Computed values

Rh2CoPtAl4 (space group R-3m) (-2% biaxial strain in the (0001) plane) was studied in PBEsol+DMFT, where its electronic specific-heat coefficient γ equals 27.240 mJ/(mol K²).

rhombohedral B1 S3 Se4 Y8 (space group R-3m) was studied in r2SCAN, where its formation energy relative to the convex hull equals 0.0 meV/atom, its cohesive energy (E_coh) equals 5.63 eV atom⁻¹, its total DOS at the Fermi energy equals 0.28 per eV per atom, its band-structure Sommerfeld coefficient γ_band equals 10.6 mJ/(mol K²) and its mass per unit volume equals 5.24 g/cc.

orthorhombic Al1 Mn2 Zn6 (space group Fmmm) was studied in r2SCAN, where its formation energy relative to the convex hull equals 28 meV/atom, its cohesive energy (E_coh) equals 2.19 eV atom⁻¹, its total DOS at the Fermi energy equals 0.39 per eV per atom, its band-structure Sommerfeld coefficient γ_band equals 8.37 mJ/(mol K²) and its mass per unit volume equals 6.98 g/cc.

tetragonal Fe3 Sc1 Zr2 (space group P4/mmm) was studied in r2SCAN, where its formation energy relative to the convex hull equals 187 meV/atom, its cohesive energy (E_coh) equals 4.88 eV atom⁻¹, its total DOS at the Fermi energy equals 1.04 per eV per atom, its band-structure Sommerfeld coefficient γ_band equals 14.76 mJ/(mol K²) and its mass per unit volume equals 6.68 g/cc.

rhombohedral Hf2 Ir4 Sc1 Zn1 (space group R-3m) was studied in r2SCAN, where its formation energy relative to the convex hull equals 28 meV/atom, its cohesive energy (E_coh) equals 6.76 eV atom⁻¹, its total DOS at the Fermi energy equals 0.44 per eV per atom, its band-structure Sommerfeld coefficient γ_band equals 8.24 mJ/(mol K²), its mass per unit volume equals 15.77 g/cc and its formation energy with SOC equals -0.906 eV atom⁻¹.

Within PBEsol+DMFT, trigonal C4 Ge1 Mo1 W2 (space group P3m1) is found to have an electronic specific-heat coefficient γ of 8.592 mJ/(mol K²).

Within r2SCAN, tetragonal Au1 Cr1 Pd2 (space group P4/mmm) is found to have a formation energy relative to the convex hull of 0.0 meV/atom, a cohesive energy (E_coh) of 3.97 eV atom⁻¹, a total DOS at the Fermi energy of 0.67 per eV per atom, a band-structure Sommerfeld coefficient γ_band of 6.28 mJ/(mol K²), a mass per unit volume of 12.38 g/cc and a formation energy with SOC of -0.198 eV atom⁻¹.

Within r2SCAN, hexagonal Co3 Ni2 Y1 (space group P6/mmm) is found to have a formation energy relative to the convex hull of 49 meV/atom, a cohesive energy (E_coh) of 4.75 eV atom⁻¹, a total DOS at the Fermi energy of 0.90 per eV per atom, a band-structure Sommerfeld coefficient γ_band of 12.78 mJ/(mol K²) and a mass per unit volume of 7.78 g/cc.

Within r²SCAN+rVV10, amorphous 90.1TiO2–9.9La2O3 (mol%) (remark: a learned potential made the glass) is found to have a S_vib at room temperature of 2.21 k_B per atom and a ZPVE of 71.4 meV/atom.

Within r2SCAN, hexagonal Al1 C1 N2 Ti4 (space group P63/mmc) is found to have a formation energy relative to the convex hull of 9 meV/atom, a cohesive energy (E_coh) of 6.34 eV atom⁻¹, a total DOS at the Fermi energy of 0.43 per eV per atom, a band-structure Sommerfeld coefficient γ_band of 8.08 mJ/(mol K²) and a mass per unit volume of 4.69 g/cc.

hexagonal Ag6 Ba2 Ca1 (space group P6/mmm) was studied in r2SCAN, where its formation energy relative to the convex hull equals 41 meV/atom, its cohesive energy (E_coh) equals 2.84 eV atom⁻¹, its total DOS at the Fermi energy equals 0.34 per eV per atom, its band-structure Sommerfeld coefficient γ_band equals 7.20 mJ/(mol K²) and its mass per unit volume equals 6.40 g/cc.

TiMo3 (space group P21/m) was studied in r2SCAN, where its formation energy relative to the convex hull equals 4 meV/atom, its cohesive energy (E_coh) equals 5.53 eV atom⁻¹, its total DOS at the Fermi energy equals 0.58 per eV per atom, its band-structure Sommerfeld coefficient γ_band equals 5.44 mJ/(mol K²) and its mass per unit volume equals 8.92 g/cc.